{"formula": "LaZr8 (001)", "sg": "I4/mmm", "case": "9.0 Å film", "xc": "DFT (LDA)", "E_vac − EF [eV]": 3.8}
{"formula": "VFe4AlSi2 (11-20)", "sg": "R-3m", "case": "9.8 Å film", "xc": "WC", "E_vac − EF [eV]": 4.8}
{"formula": "YO", "sg": "Fm-3m", "case": "(100) surface", "xc": "r2SCAN+rVV10", "E_vac − EF [eV]": 3.7}
{"formula": "U2Pd2Sn (100)", "sg": "P4/mbm", "case": "7.4 Å film", "xc": "GAM", "E_vac − EF [eV]": 3.2}
{"formula": "Bi5Cu4S10 (20-1)", "sg": "C2/m", "case": "S-terminated, with Bi beneath", "xc": "DFT-r2SCAN", "E_vac − EF [eV]": 5.1}
{"formula": "TbCoC2 (011)", "sg": "Amm2", "case": "terminated by a half layer of Tb, with Co beneath", "xc": "DFT-r2SCAN", "E_vac − EF [eV]": 2.5}
{"formula": "Li4Pd2GeTe (113)", "sg": "P-4m2", "xc": "r2SCAN+rVV10", "E_vac − EF [eV]": 3.9}
{"formula": "tetragonal Nb3Si (001)", "case": "terminated by Nb (out of NbSi), with Si (out of NbSi) and Nb beneath", "xc": "DFT-r2SCAN", "E_vac − EF [eV]": 4.2}
{"formula": "ZrRh2", "case": "(100) slab, about 11 Å thick, with Pt for the outermost Rh", "xc": "DFT-HSE06", "remark": "doubtful: this k-mesh is coarse for a metal", "E_vac − EF [eV]": 4.0}
{"formula": "Ca2Cu5Al5 (011)", "sg": "Pmmm", "case": "Ca2Al2-terminated, with 2 Cu beneath", "xc": "DFT-r2SCAN", "E_vac − EF [eV]": 3.5}
{"formula": "ZrNb8", "sg": "P-31m", "case": "(3-1-21) surface", "xc": "DFT-r2SCAN", "E_vac − EF [eV]": 4.1}
{"formula": "simple cubic BaBiO3 (210)", "case": "terminated by O (out of BiO2), with BaO beneath", "xc": "DFT-r2SCAN", "E_vac − EF [eV]": 5.2}
{"formula": "U2Mo3Si4 (100)", "sg": "P21/c", "case": "Si-terminated, with U beneath", "xc": "DFT-r2SCAN", "E_vac − EF [eV]": 3.8}
{"formula": "Sr5Pd2In (110)", "sg": "I4/mcm", "case": "Pd-terminated, with 2 Sr beneath", "xc": "DFT-r2SCAN", "E_vac − EF [eV]": 3.0}
{"formula": "Ti2Bi2N (0001)", "sg": "R-3m", "xc": "r2SCAN+rVV10", "E_vac − EF [eV]": 4.1}
{"formula": "AgMn3Cr8S16 (0001)", "sg": "R3m", "case": "terminated by a half layer of Cr, with Mn, 3 S, S, 3 Cr and S beneath", "xc": "DFT-r2SCAN", "E_vac − EF [eV]": 5.2}